Compound & Space group & Functional & Result \\
\hline
WNbC2 (tungsten niobium carbide) & P4/mmm & PET-OMat-S (machine-learned potential) & cell volume 43.72 Å³; number of formula units Z 1 \\
MnAlSi & P4/nmm & DFT (PBE) & volume of the unit cell 84.18 Å³; number of atoms in the cell 6 \\
Ba2CdBi2 & Ibam & DFT (PBEsol) & unit-cell volume 769.0 Å³; number of formula units Z 4 \\
Tl2PbCu2Br6 (thallium lead copper bromide) & C2/m & r2SCAN+rVV10 & cell volume V 696.7 Å³; number of formula units Z 2 \\
LaCoBN & P4/nmm & MACE-MPA-0 (machine-learned potential) & unit cell volume (Z = 2) 101.7 Å³; volume per atom 12.71 Å³ \\
Hf6ZrTiN2 & Fm-3m & DFT (r2SCAN) & volume of the unit cell 717.7 Å³; number of formula units Z 4; volume per atom 17.94 Å³ \\
epsilon-FeSi-type nickel monosilicide & - & DFT (r2SCAN) & volume of the unit cell 88.96 Å³; number of formula units Z 4 \\
CaAuAl3 intermetallic & I4mm & DFT (r2SCAN) & unit-cell volume 201.8 Å³; number of formula units Z 2 \\
FeNi4Cu2 intermetallic & C2/m & EAM (force field) & cell volume 157.9 Å³; number of atoms in the cell 14 \\
MgZnS2 (magnesium zinc sulfide) & I-42d & r2SCAN+rVV10 & volume of the conventional unit cell 334.4 Å³; number of atoms in the cell 16 \\
PbSiGe6 & I-4 & DFT (r2SCAN) & volume of the conventional unit cell (16 atoms) 389.5 Å³ \\
Cu2InAlSe4 (copper indium aluminum selenide) & Aem2 & PET-OMat-S (machine-learned potential) & cell volume 762.0 Å³; number of formula units Z 4 \\
Mn5O9 (manganese oxide) & P2/m & r2SCAN+U & volume of the unit cell 142.1 Å³; number of atoms in the cell 14; volume per atom 10.15 Å³ \\
Fr2LiHoBr6 (francium lithium holmium bromide) & Fm-3m & r2SCAN+rVV10 & unit-cell volume (Z = 4) 1329 Å³ \\
Nb10V14InSn7H2 & Cmmm & DFT (r2SCAN) & conventional cell volume 1109 Å³; number of atoms in the cell 68; volume per atom 16.31 Å³ \\
AsGaO2S & P4mm & HSE06+D3 & cell volume V (5 atoms) 69.74 Å³ \\
SrMgZnTe (strontium magnesium zinc telluride) & F-43m & r2SCAN+rVV10 & volume of the conventional unit cell (Z = 4) 446.4 Å³ \\
Mg4Rh3Cu intermetallic & I4/mmm & SevenNet-0 (machine-learned potential) & cell volume 245.5 Å³; number of atoms in the cell 16 \\
Ba2IrS6 (barium iridium sulfide) & Fm-3m & MS-PBEl & unit-cell volume (36 atoms) 830.1 Å³ \\
gallium tantalate & C2/m & DFT (r2SCAN) & unit-cell volume (Z = 4) 299.3 Å³ \\
sulfur & Pm-3m & HISS & volume of the conventional unit cell (1 atom) 16.21 Å³ \\
Cu2BeSiTe4 & I-4 & DFT (r2SCAN) & unit cell volume 400.6 Å³; number of formula units Z 2 \\
SrTiN2 & P4/nmm & DFT (r2SCAN) & volume of the conventional unit cell 116.4 Å³; number of formula units Z 2; volume per atom 14.56 Å³ \\
RbNa2Ag3P2 (rubidium sodium silver phosphide) & C2/m & DFT (r2SCAN) & cell volume V 379.4 Å³; number of formula units Z 2 \\
LiSiON & R3m & hybrid DFT (HSE06) & cell volume V (hexagonal axes) 113.6 Å³; number of atoms in the cell 12 \\
Ba4CaGe2 (barium calcium germanide) & C2/c & DFT (PBEsol) & unit-cell volume (28 atoms) 1063 Å³ \\
Zn2Be3Te5 & I-4m2 & PET-OMAD-S+D3(BJ) (machine-learned potential) & unit cell volume (20 atoms) 470.0 Å³; volume per atom 23.50 Å³ \\
Rb2CdO2 (rubidium cadmium oxide) & P21/c & DFT (r2SCAN) & volume of the conventional unit cell (20 atoms) 415.0 Å³ \\
HfZr2SnO8 (hafnium zirconium tin oxide) & P-42m & TM & unit cell volume (Z = 1) 134.5 Å³ \\
Sc3Zr3CoSb2 (scandium zirconium cobalt antimonide) & P-62m & DFT (PBEsol) & volume of the unit cell (9 atoms) 187.6 Å³ \\
BaSrAl2Ge2N6 & P21 & hybrid DFT (HSE06) & cell volume 320.9 Å³; number of formula units Z 2; volume per atom 13.37 Å³ \\
Ti4MgSiC2 & P-6m2 & DFT (PBEsol) & cell volume V 110.8 Å³; number of formula units Z 1 \\